Q: What does DFT-LDA give for Ti2LaKO6 (Fm-3m, #225)?
A: The cell volume is 457.0 Å³ and the number of formula units Z is 4.

Q: What does HSE06 hybrid DFT give for Sr2Ir2CdSi (P4mm)?
A: The cell volume V (6 atoms) is 148.2 Å³.

Q: What does SevenNet-0 (machine-learned potential) give for BaAuSi3 (I4mm)?
A: The unit cell volume (Z = 2) is 210.6 Å³.

Task: estimate the PET-OMat-S (machine-learned potential) result for silver antimony selenide (P3m1, #156).
Answer: unit cell volume 125.1 Å³ and number of atoms in the cell 4

Q: What does LAK give for Pb2SnS3 (P-3m1)?
A: The unit cell volume is 165.0 Å³, the number of atoms in the cell is 6 and the volume per atom is 27.50 Å³.

Task: estimate the PET-OMAD-S (machine-learned potential) result for ZnHgSSe (P3m1, #156).
Answer: volume of the unit cell (4 atoms) 94.70 Å³

Q: What does r²SCAN+rVV10 give for As18H16S22 (P1, #1)?
A: The cell volume (Z = 1) is 1170 Å³.

Task: estimate the r2SCAN meta-GGA result for Sc2MgFe (P4/mmm).
Answer: conventional cell volume 80.40 Å³ and number of formula units Z 1